First-principles data

[HSE] cubic HoRh3C in Pm-3m, cubic, valence-band holes: 300 K Seebeck coefficient when doped to 1e+18 carriers per cubic centimeter = -4 μV/K, 300 K Seebeck coefficient when doped to 1e+19 carriers per cubic centimeter = -4 μV/K, 300 K Seebeck coefficient when doped to 1e+20 carriers per cubic centimeter = -2 μV/K, 300 K Seebeck coefficient when doped to 1e+21 carriers per cubic centimeter = 45 μV/K
[r²SCAN with spin–orbit coupling] triclinic GaSe2 in P-1, triclinic, free carriers (electrons) (remark: The undoped crystal's own electrons and holes change the coefficient by 10 μV/K or more up to 10¹⁸ per cm³ at 900 K, and the second set's often at heavier doping and lower temperature too. Those values hang on the gap, and on giving electrons and holes the same relaxation time. r2SCAN usually makes a gap too narrow. HSE06 gives these bands a gap of 1.34 eV): 300 K Seebeck coefficient when doped to 1e+18 carriers per cubic centimeter = -377 μV/K, 300 K Seebeck coefficient when doped to 1e+19 carriers per cubic centimeter = -191 μV/K, 300 K Seebeck coefficient when doped to 1e+20 carriers per cubic centimeter = -70 μV/K, 300 K Seebeck coefficient when doped to 1e+21 carriers per cubic centimeter = -25 μV/K
[HSE06 with spin–orbit coupling] Ba2HfTiO6 in P4mm, holes: 300 K Seebeck coefficient when doped to 1e+18 carriers per cubic centimeter = 639 μV/K, 300 K Seebeck coefficient when doped to 1e+19 carriers per cubic centimeter = 442 μV/K, 300 K Seebeck coefficient when doped to 1e+20 carriers per cubic centimeter = 248 μV/K, 300 K Seebeck coefficient when doped to 1e+21 carriers per cubic centimeter = 75 μV/K
[r²SCAN with spin–orbit coupling] Bi3InO7 in C2221, electrons (remark: The undoped crystal's own electrons and holes change the coefficient by 10 μV/K or more up to 10¹⁹ per cm³ at 300 K, up to 10²⁰ at 600 K and up to 10²¹ at 900 K, and the second set's often at heavier doping and lower temperature too. Those values hang on the gap, and on giving electrons and holes the same relaxation time. r2SCAN usually makes a gap too narrow. HSE06 gives these bands a gap of 0.39 eV): 300 K Seebeck coefficient when doped to 1e+18 carriers per cubic centimeter = -217 μV/K, 300 K Seebeck coefficient when doped to 1e+19 carriers per cubic centimeter = -421 μV/K, 300 K Seebeck coefficient when doped to 1e+20 carriers per cubic centimeter = -294 μV/K, 300 K Seebeck coefficient when doped to 1e+21 carriers per cubic centimeter = -108 μV/K
[HSE06 with spin–orbit coupling] delafossite copper tantalum nitride, free carriers (electrons): 300 K Seebeck coefficient when doped to 1e+18 carriers per cubic centimeter = -585 μV/K, 300 K Seebeck coefficient when doped to 1e+19 carriers per cubic centimeter = -389 μV/K, 300 K Seebeck coefficient when doped to 1e+20 carriers per cubic centimeter = -204 μV/K, 300 K Seebeck coefficient when doped to 1e+21 carriers per cubic centimeter = -56 μV/K
[HSE06 with spin–orbit coupling] tetragonal ZrSiSe (zirconium silicon selenide) in P4/nmm, tetragonal, free carriers (electrons): 300 K Seebeck coefficient when doped to 1e+21 carriers per cubic centimeter = -37 μV/K
[r²SCAN with spin–orbit coupling] rhombohedral NaNbN2 in R-3m, rhombohedral, free carriers (electrons) (remark: The undoped crystal's own electrons and holes change the coefficient by 10 μV/K or more up to 10¹⁸ per cm³ at 900 K, and the second set's often at heavier doping and lower temperature too. Those values hang on the gap, and on giving electrons and holes the same relaxation time. r2SCAN usually makes a gap too narrow. HSE06 gives these bands a gap of 1.88 eV): 300 K Seebeck coefficient when doped to 1e+18 carriers per cubic centimeter = -554 μV/K, 300 K Seebeck coefficient when doped to 1e+19 carriers per cubic centimeter = -357 μV/K, 300 K Seebeck coefficient when doped to 1e+20 carriers per cubic centimeter = -172 μV/K, 300 K Seebeck coefficient when doped to 1e+21 carriers per cubic centimeter = -57 μV/K
[r²SCAN with spin–orbit coupling] double perovskite Sr2InSbO6, free carriers (electrons): 300 K Seebeck coefficient when doped to 1e+18 carriers per cubic centimeter = -368 μV/K, 300 K Seebeck coefficient when doped to 1e+19 carriers per cubic centimeter = -181 μV/K, 300 K Seebeck coefficient when doped to 1e+20 carriers per cubic centimeter = -53 μV/K
[r²SCAN with spin–orbit coupling] beta-K2Hg3Ge2S8, free carriers (electrons): 300 K Seebeck coefficient when doped to 1e+18 carriers per cubic centimeter = -387 μV/K, 300 K Seebeck coefficient when doped to 1e+19 carriers per cubic centimeter = -198 μV/K, 300 K Seebeck coefficient when doped to 1e+20 carriers per cubic centimeter = -62 μV/K
[HSE06 with spin–orbit coupling] triclinic CsSb2S4 in P-1, triclinic, valence-band holes: 300 K Seebeck coefficient when doped to 1e+18 carriers per cubic centimeter = 542 μV/K, 300 K Seebeck coefficient when doped to 1e+19 carriers per cubic centimeter = 345 μV/K, 300 K Seebeck coefficient when doped to 1e+20 carriers per cubic centimeter = 168 μV/K, 300 K Seebeck coefficient when doped to 1e+21 carriers per cubic centimeter = 51 μV/K
[HSE06 with spin–orbit coupling] tetragonal BaMg2Hf2O7 in I4/mmm, tetragonal, free carriers (electrons): 300 K Seebeck coefficient when doped to 1e+18 carriers per cubic centimeter = -522 μV/K, 300 K Seebeck coefficient when doped to 1e+19 carriers per cubic centimeter = -325 μV/K, 300 K Seebeck coefficient when doped to 1e+20 carriers per cubic centimeter = -143 μV/K, 300 K Seebeck coefficient when doped to 1e+21 carriers per cubic centimeter = -36 μV/K
[r²SCAN with spin–orbit coupling] MgHg3Te4 in P-43m, holes (remark: The undoped crystal's own electrons and holes change the coefficient by 10 μV/K or more up to 10¹⁸ per cm³ at 300 K, up to 10¹⁹ at 600 K and up to 10¹⁹ at 900 K, and the second set's often at heavier doping and lower temperature too. Those values, of which some even have their sign reversed, hang on the gap, and on giving electrons and holes the same relaxation time. r2SCAN usually makes a gap too narrow. HSE06 gives these bands a gap of 0.48 eV): 300 K Seebeck coefficient when doped to 1e+18 carriers per cubic centimeter = 398 μV/K, 300 K Seebeck coefficient when doped to 1e+19 carriers per cubic centimeter = 267 μV/K, 300 K Seebeck coefficient when doped to 1e+20 carriers per cubic centimeter = 104 μV/K, 300 K Seebeck coefficient when doped to 1e+21 carriers per cubic centimeter = 31 μV/K
[r²SCAN with spin–orbit coupling] monoclinic Sr7W4O19 in C2/m, monoclinic, valence-band holes (remark: The holes are so heavy that they may hop rather than move in bands, which the calculation assumes): 300 K Seebeck coefficient when doped to 1e+18 carriers per cubic centimeter = 774 μV/K, 300 K Seebeck coefficient when doped to 1e+19 carriers per cubic centimeter = 576 μV/K, 300 K Seebeck coefficient when doped to 1e+20 carriers per cubic centimeter = 378 μV/K, 300 K Seebeck coefficient when doped to 1e+21 carriers per cubic centimeter = 185 μV/K
[HSE06 with spin–orbit coupling] orthorhombic Sr2NbO3N in Cmcm, orthorhombic, valence-band holes: 300 K Seebeck coefficient when doped to 1e+18 carriers per cubic centimeter = 525 μV/K, 300 K Seebeck coefficient when doped to 1e+19 carriers per cubic centimeter = 327 μV/K, 300 K Seebeck coefficient when doped to 1e+20 carriers per cubic centimeter = 133 μV/K, 300 K Seebeck coefficient when doped to 1e+21 carriers per cubic centimeter = 20 μV/K
[r²SCAN with spin–orbit coupling] CoSb2-type iridium pernitride, valence-band holes (remark: The undoped crystal's own electrons and holes change the coefficient by 10 μV/K or more up to 10¹⁹ per cm³ at 600 K and up to 10²⁰ at 900 K, and the second set's often at heavier doping and lower temperature too. Those values hang on the gap, and on giving electrons and holes the same relaxation time. r2SCAN usually makes a gap too narrow. HSE06 gives these bands a gap of 1.10 eV): 300 K Seebeck coefficient when doped to 1e+18 carriers per cubic centimeter = 463 μV/K, 300 K Seebeck coefficient when doped to 1e+19 carriers per cubic centimeter = 278 μV/K, 300 K Seebeck coefficient when doped to 1e+20 carriers per cubic centimeter = 164 μV/K, 300 K Seebeck coefficient when doped to 1e+21 carriers per cubic centimeter = 65 μV/K
[HSE06 with spin–orbit coupling] Ca3Ga2O6 in I4/mmm, holes: 300 K Seebeck coefficient when doped to 1e+18 carriers per cubic centimeter = 550 μV/K, 300 K Seebeck coefficient when doped to 1e+19 carriers per cubic centimeter = 352 μV/K, 300 K Seebeck coefficient when doped to 1e+20 carriers per cubic centimeter = 158 μV/K, 300 K Seebeck coefficient when doped to 1e+21 carriers per cubic centimeter = 57 μV/K
[r²SCAN with spin–orbit coupling] InVO2(SeO3)2 in Pm, electrons: 300 K Seebeck coefficient when doped to 1e+18 carriers per cubic centimeter = -726 μV/K, 300 K Seebeck coefficient when doped to 1e+19 carriers per cubic centimeter = -528 μV/K, 300 K Seebeck coefficient when doped to 1e+20 carriers per cubic centimeter = -328 μV/K, 300 K Seebeck coefficient when doped to 1e+21 carriers per cubic centimeter = -117 μV/K
[HSE06 with spin–orbit coupling] BaZr(AsO4)2 in C2/m, holes: 300 K Seebeck coefficient when doped to 1e+18 carriers per cubic centimeter = 727 μV/K, 300 K Seebeck coefficient when doped to 1e+19 carriers per cubic centimeter = 528 μV/K, 300 K Seebeck coefficient when doped to 1e+20 carriers per cubic centimeter = 331 μV/K, 300 K Seebeck coefficient when doped to 1e+21 carriers per cubic centimeter = 139 μV/K
[r²SCAN with spin–orbit coupling] La2HfO5 in Pnma, electrons: 300 K Seebeck coefficient when doped to 1e+18 carriers per cubic centimeter = -426 μV/K, 300 K Seebeck coefficient when doped to 1e+19 carriers per cubic centimeter = -234 μV/K, 300 K Seebeck coefficient when doped to 1e+20 carriers per cubic centimeter = -91 μV/K, 300 K Seebeck coefficient when doped to 1e+21 carriers per cubic centimeter = -70 μV/K
[HSE06 with spin–orbit coupling] orthorhombic In2AlN3 in Cmc21, orthorhombic, valence-band holes: 300 K Seebeck coefficient when doped to 1e+18 carriers per cubic centimeter = 624 μV/K, 300 K Seebeck coefficient when doped to 1e+19 carriers per cubic centimeter = 428 μV/K, 300 K Seebeck coefficient when doped to 1e+20 carriers per cubic centimeter = 241 μV/K, 300 K Seebeck coefficient when doped to 1e+21 carriers per cubic centimeter = 101 μV/K
[r²SCAN with spin–orbit coupling] tetragonal CuAl3As2Se2 in P-4m2, tetragonal, free carriers (electrons): 300 K Seebeck coefficient when doped to 1e+18 carriers per cubic centimeter = -494 μV/K, 300 K Seebeck coefficient when doped to 1e+19 carriers per cubic centimeter = -299 μV/K, 300 K Seebeck coefficient when doped to 1e+20 carriers per cubic centimeter = -125 μV/K, 300 K Seebeck coefficient when doped to 1e+21 carriers per cubic centimeter = -33 μV/K
[HSE06 with spin–orbit coupling] orthorhombic SrTiO3 (strontium titanate) in Imma, orthorhombic, valence-band holes: 300 K Seebeck coefficient when doped to 1e+18 carriers per cubic centimeter = 721 μV/K, 300 K Seebeck coefficient when doped to 1e+19 carriers per cubic centimeter = 524 μV/K, 300 K Seebeck coefficient when doped to 1e+20 carriers per cubic centimeter = 331 μV/K, 300 K Seebeck coefficient when doped to 1e+21 carriers per cubic centimeter = 155 μV/K
[r²SCAN with spin–orbit coupling] Ca4PNSe in Cmcm, holes: 300 K Seebeck coefficient when doped to 1e+18 carriers per cubic centimeter = 472 μV/K, 300 K Seebeck coefficient when doped to 1e+19 carriers per cubic centimeter = 281 μV/K, 300 K Seebeck coefficient when doped to 1e+20 carriers per cubic centimeter = 120 μV/K, 300 K Seebeck coefficient when doped to 1e+21 carriers per cubic centimeter = 40 μV/K
[HSE06 with spin–orbit coupling] monoclinic Y(SeO4)F in C2/m, monoclinic, free carriers (electrons): 300 K Seebeck coefficient when doped to 1e+18 carriers per cubic centimeter = -478 μV/K, 300 K Seebeck coefficient when doped to 1e+19 carriers per cubic centimeter = -284 μV/K, 300 K Seebeck coefficient when doped to 1e+20 carriers per cubic centimeter = -124 μV/K, 300 K Seebeck coefficient when doped to 1e+21 carriers per cubic centimeter = -60 μV/K
[HSE06 with spin–orbit coupling] hexagonal AgCuGa2O4 in P-6m2, hexagonal, valence-band holes: 300 K Seebeck coefficient when doped to 1e+18 carriers per cubic centimeter = 734 μV/K, 300 K Seebeck coefficient when doped to 1e+19 carriers per cubic centimeter = 536 μV/K, 300 K Seebeck coefficient when doped to 1e+20 carriers per cubic centimeter = 340 μV/K, 300 K Seebeck coefficient when doped to 1e+21 carriers per cubic centimeter = 158 μV/K
[HSE06 with spin–orbit coupling] monoclinic CsH5P2O6 in C2/c, monoclinic, free carriers (electrons): 300 K Seebeck coefficient when doped to 1e+18 carriers per cubic centimeter = -574 μV/K, 300 K Seebeck coefficient when doped to 1e+19 carriers per cubic centimeter = -377 μV/K, 300 K Seebeck coefficient when doped to 1e+20 carriers per cubic centimeter = -192 μV/K, 300 K Seebeck coefficient when doped to 1e+21 carriers per cubic centimeter = -71 μV/K
[r²SCAN with spin–orbit coupling] orthorhombic ordered Hg0.5Cd0.5S in Pna21, orthorhombic, valence-band holes (remark: The undoped crystal's own electrons and holes change the coefficient by 10 μV/K or more up to 10¹⁹ per cm³ at 900 K, and the second set's often at heavier doping and lower temperature too. Those values hang on the gap, and on giving electrons and holes the same relaxation time. r2SCAN usually makes a gap too narrow. HSE06 gives these bands a gap of 1.33 eV): 300 K Seebeck coefficient when doped to 1e+18 carriers per cubic centimeter = 556 μV/K, 300 K Seebeck coefficient when doped to 1e+19 carriers per cubic centimeter = 361 μV/K, 300 K Seebeck coefficient when doped to 1e+20 carriers per cubic centimeter = 181 μV/K, 300 K Seebeck coefficient when doped to 1e+21 carriers per cubic centimeter = 61 μV/K
[r²SCAN with spin–orbit coupling] monoclinic C2H6Ag2N12 in C2/c, monoclinic, free carriers (electrons) (remark: The undoped crystal's own electrons and holes change the coefficient by 10 μV/K or more up to 10¹⁹ per cm³ at 600 K and up to 10²⁰ at 900 K, and the second set's often at heavier doping and lower temperature too. Those values, of which some even have their sign reversed, hang on the gap, and on giving electrons and holes the same relaxation time. r2SCAN usually makes a gap too narrow. HSE06 gives these bands a gap of 1.70 eV; The electrons are so heavy that they may hop rather than move in bands, which the calculation assumes): 300 K Seebeck coefficient when doped to 1e+18 carriers per cubic centimeter = -738 μV/K, 300 K Seebeck coefficient when doped to 1e+19 carriers per cubic centimeter = -540 μV/K, 300 K Seebeck coefficient when doped to 1e+20 carriers per cubic centimeter = -341 μV/K, 300 K Seebeck coefficient when doped to 1e+21 carriers per cubic centimeter = -139 μV/K
[r²SCAN with spin–orbit coupling] Ba4Se3S in R-3m, electrons: 300 K Seebeck coefficient when doped to 1e+18 carriers per cubic centimeter = -498 μV/K, 300 K Seebeck coefficient when doped to 1e+19 carriers per cubic centimeter = -302 μV/K, 300 K Seebeck coefficient when doped to 1e+20 carriers per cubic centimeter = -127 μV/K
[r²SCAN with spin–orbit coupling] AgInTeS in Cc, electrons (remark: The undoped crystal's own electrons and holes change the coefficient by 10 μV/K or more up to 10¹⁸ per cm³ at 900 K, and the second set's often at heavier doping and lower temperature too. Those values hang on the gap, and on giving electrons and holes the same relaxation time. r2SCAN usually makes a gap too narrow. HSE06 gives these bands a gap of 1.09 eV): 300 K Seebeck coefficient when doped to 1e+18 carriers per cubic centimeter = -209 μV/K, 300 K Seebeck coefficient when doped to 1e+19 carriers per cubic centimeter = -71 μV/K, 300 K Seebeck coefficient when doped to 1e+20 carriers per cubic centimeter = -22 μV/K
[r²SCAN with spin–orbit coupling] HfSeS in P3m1, holes (remark: The undoped crystal's own electrons and holes change the coefficient by 10 μV/K or more up to 10¹⁸ per cm³ at 900 K, and the second set's often at heavier doping and lower temperature too. Those values hang on the gap, and on giving electrons and holes the same relaxation time. r2SCAN usually makes a gap too narrow. HSE06 gives these bands a gap of 1.28 eV): 300 K Seebeck coefficient when doped to 1e+18 carriers per cubic centimeter = 425 μV/K, 300 K Seebeck coefficient when doped to 1e+19 carriers per cubic centimeter = 237 μV/K, 300 K Seebeck coefficient when doped to 1e+20 carriers per cubic centimeter = 108 μV/K, 300 K Seebeck coefficient when doped to 1e+21 carriers per cubic centimeter = 38 μV/K
[HSE06 with spin–orbit coupling] trigonal AgTaTeO6 in P-31c, trigonal, valence-band holes: 300 K Seebeck coefficient when doped to 1e+18 carriers per cubic centimeter = 674 μV/K, 300 K Seebeck coefficient when doped to 1e+19 carriers per cubic centimeter = 476 μV/K, 300 K Seebeck coefficient when doped to 1e+20 carriers per cubic centimeter = 283 μV/K, 300 K Seebeck coefficient when doped to 1e+21 carriers per cubic centimeter = 122 μV/K